DFT results

AgBiPdSe3 [P212121] by r2SCAN+rVV10 => normalized first moment of the occupied Pd 4d projected density of states about the VBM -2.80 eV, number of electrons in occupied 4p states per Se atom 4.5, normalized first moment of the occupied Se 4p projected density of states about the VBM -2.90 eV
MgCd2SnSe4 [Imm2] by r2SCAN+rVV10 => ρ 5.074 g/cm3, mean nearest-neighbor separation 2.672 Å, unit-cell edge length a 7.371 Å, b-axis lattice constant 7.375 Å, unit-cell edge length c 8.232 Å, ⟨dNN⟩ (Se site, 4-fold coordination) 2.728 Å
yttrium oxynitrate [Pcca], free carriers (electrons) by HSE06 with spin–orbit coupling (remark: The electrons are so heavy that they may hop rather than move in bands, which the calculation assumes) => Seebeck coefficient S at T = 900 K and doping concentration 1e+18 cm⁻³ -850 uV/K, Seebeck coefficient S at T = 900 K and doping concentration 1e+19 cm⁻³ -652 uV/K, Seebeck coefficient S at T = 900 K and doping concentration 1e+20 cm⁻³ -453 uV/K, Seebeck coefficient S at T = 900 K and doping concentration 1e+21 cm⁻³ -253 uV/K
Zn2ScPd2 [C2/m] by PET-MAD-S 1.6 (machine-learned potential) (remark: doubtful: the cell is unstable against strain in DFT) => shear modulus (VRH average) 23.60 GPa, Hill-averaged Young's modulus 64.87 GPa, Poisson's ratio (Voigt–Reuss–Hill average) 0.375, isotropic aggregate VP 3.799 km s⁻¹, vt (polycrystal) 1.701 km s⁻¹, Debye temperature derived from elastic moduli 227.6 K
B-type dysprosium oxide by r2SCAN => number of electrons in occupied 5d states per Dy atom 1.2, normalized first moment of the occupied Dy 5d projected density of states about the VBM -2.17 eV, number of electrons in occupied 2p states per O atom 4.9, normalized first moment of the occupied O 2p projected density of states about the VBM -1.54 eV
BiFeO4 [I4_1/a] by r2SCAN+U => ρ 7.93 g/cm3
DyBi2O4Br [P4/mmm] by r2SCAN shifted to the HSE06 gap (remark: 4f levels left out) => computed absorption threshold measured from the band-gap energy 0.76 eV, direct absorption edge (α = 10 μm⁻¹) 4.31 eV, optical absorption coefficient for vertical transitions at a wavelength of 589 nm 0.00 per μm, ideal solar conversion efficiency of a 0.5 micron thick PV cell without phonon-assisted absorption 3.3 %
P21/m ZrTe3(001) on Pnma Sb2Se3(100) by r2SCAN+rVV10 => shortest distance across the interface 3.73 Å, interface dipole -0.02 eV
Sr3P3N7 [P2/c] by r2SCAN => average electron effective mass 1.90 m_0
chalcopyrite-type BeSiP2(001) slab, outermost layer half a layer of P, subsurface BeSi, from the bulk band edges by r2SCAN => surface ionization energy 6.04 eV
La2CoPdGe4Si2 [P4mm], 1:1 superlattice by PET-OMat-S (machine-learned potential) => shear modulus (VRH average) 46.38 GPa, Hill-averaged Young's modulus 119.6 GPa, Poisson's ratio (Voigt–Reuss–Hill average) 0.290, isotropic aggregate VP 4.769 km s⁻¹, vt (polycrystal) 2.594 km s⁻¹, Debye temperature derived from elastic moduli 322.7 K
Tl3Np2PuSe6 [C2/m] by HSE06 => computed smallest direct gap 1.97 eV
Cu4Zn3 [I4/mmm] by r2SCAN => worst-axis ρ0λ 8.15 ×10⁻¹⁶ Ω m²
Li2SrNiCuN2 [Amm2] by r2SCAN => ρ 4.40 g/cm3
TiNbWIr [F-43m] by r2SCAN => electronic density of states at the Fermi level N(EF) 0.30 per eV per atom
rutile germanium dioxide [P4_2/mnm], biaxial ε∥ = +1%, (110) plane by r2SCAN => (110) out-of-plane strain -0.333 %
Ta6Nb [R-3] by HSEsol => computed energy gap 0.00 eV
Y2IrAl4Ge2 [I4/mmm] by PBEsol with spin–orbit coupling => electron–phonon coupling constant λ 0.17, percentage of the electron-phonon coupling constant λ from the three lowest branches 18 %, SC transition temperature (Tc) 0.00 K, superconducting critical temperature Tc (anisotropic calculation) 0.00 K, phonon-enhanced Sommerfeld coefficient 4.8 mJ/(K² mol of formula units), Fermi-level density of states g(EF) summed over spin 0.19 per eV per atom
ullmannite-type BiIrSe, Cl at the Se position by DD-RSH-CAM (remark: further charges may be stable) => charge-state transition level (+1/0) referenced to the VBM 1.01 eV, charge-state transition level (+1/0) under the CBM 0.00 eV
α-copper(I) azide by B3LYP => high-frequency dielectric constant 2.55
C2H12N6O6S2Zn [Fdd2] by r2SCAN+rVV10 => single-crystal elastic constant C44 13.9 GPa, single-crystal elastic constant C55 17.6 GPa, single-crystal elastic constant C66 10.9 GPa
Y6SnGe2S3 [C2/m] by r2SCAN => single-crystal elastic constant C46 -16.2 GPa
Rb3Er3PuS8 [R-3m] by r2SCAN+rVV10 => hole effective mass mh* in the (001) plane 1.3 m_0, hole effective mass along c 11 m_0
Al3O4 [P2_1/c] by r2SCAN => magnetic moment per atom 0.00 μ_B/atom